| compound | symmetry | method | remark | result |
|---|---|---|---|---|
| Co8PoO4(SO4)7 | Cmm2 | r2SCAN+U | - | unit cell volume 1108 Å³; number of atoms in the cell 96 |
| Co5InGa4 | P4/mmm | DFT (r2SCAN) | - | unit cell volume (20 atoms) 247.0 Å³ |
| CuSc$_{3}$ | #62 | DFT (r2SCAN) | - | unit cell volume 334.9 Å³; number of atoms in the cell 16 |
| Y$_{3}$As$_{2}$ | #164 | r2SCAN+rVV10 | - | unit cell volume 136.5 Å³; number of atoms in the cell 5 |
| Pd$_{3}$Fe | #123 | hybrid DFT (HSE06) | - | unit cell volume 58.10 Å³; number of atoms in the cell 4 |
| MnKF$_{4}$ | #2 | r2SCAN+rVV10 | - | unit cell volume (Z = 1) 80.10 Å³; volume per atom 13.35 Å³ |
| Ni$_{2}$Fe$_{2}$Mn$_{3}$ | #160 | DFT-PBEsol | - | unit cell volume (hexagonal axes) 214.0 Å³; number of atoms in the cell 21 |
| AcPr$_{2}$K$_{3}$Se$_{6}$ | #12 | r2SCAN+rVV10 | - | unit cell volume (24 atoms) 767.5 Å³; volume per atom 31.98 Å³ |
| LuMg | #166 | DFT-PBEsol | - | unit cell volume (hexagonal axes, Z = 3) 149.2 Å³; volume per atom 24.87 Å³ |
| half-Heusler IrTiAs | - | r2SCAN-L | - | unit cell volume 208.4 Å³; number of atoms in the cell 12 |
| Pd$_{4}$Sr$_{2}$As$_{3}$ | #119 | DFT (r2SCAN) | - | unit cell volume 374.8 Å³; number of formula units Z 2 |
| BaCdC$_{2}$O$_{6}$ | #167 | hybrid DFT (HSE06) | - | unit cell volume (hexagonal axes, 60 atoms) 840.0 Å³ |
| HfCuKTe$_{3}$ | #63 | DFT (r2SCAN) | - | unit cell volume 708.5 Å³; number of atoms in the cell 24; volume per atom 29.52 Å³ |
| HfO2 | Pa-3 | DFT-PBE | doubtful | unit cell volume 140.3 Å³; number of formula units Z 4; volume per atom 11.69 Å³ |
| Li$_{2}$CO$_{3}$ | #194 | DFT (r2SCAN) | - | unit cell volume (12 atoms) 112.5 Å³; volume per atom 9.374 Å³ |
| ScNaSe$_{2}$ | #166 | LAK | - | unit cell volume (hexagonal axes, 12 atoms) 281.5 Å³ |
| NiAlMo$_{2}$ | #65 | DFT (r2SCAN) | - | unit cell volume (Z = 2) 112.3 Å³ |
| Tl$_{2}$Te$_{3}$ | #15 | DFT (r2SCAN) | - | unit cell volume (Z = 4) 696.0 Å³ |
| Hg6TeS2Se3 | C2 | DFT-PBEsol | - | unit cell volume 687.2 Å³; number of formula units Z 2 |
| W$_{2}$P$_{3}$ | #187 | r2SCAN+SOC | - | unit cell volume 78.22 Å³; number of atoms in the cell 5; volume per atom 15.64 Å³ |
| Ni$_{2}$GeS$_{4}$ | #227 | PET-OMat-S (machine-learned potential) | - | unit cell volume (56 atoms) 963.1 Å³; volume per atom 17.20 Å³ |
| Fe$_{2}$Co$_{3}$Cd$_{3}$O$_{12}$ | #230 | r2SCAN+U | - | unit cell volume (Z = 8) 1845 Å³ |
| CoKH$_{3}$ | #194 | DFT (r2SCAN) | - | unit cell volume (Z = 2) 123.3 Å³ |
| Ruddlesden–Popper Nb$_{2}$SrLi$_{2}$O$_{7}$ | #63 | DFT (r2SCAN) | - | unit cell volume (48 atoms) 563.0 Å³ |